Computed values

HfO2 (space group P21/c), Na migration by the interstitial mechanism, monoclinic, charge +1 / DFT-r2SCAN / migration barrier (within the (-1 0 2) plane) 2.66 eV / upper bound on the migration barrier (in all three dimensions) 2.86 eV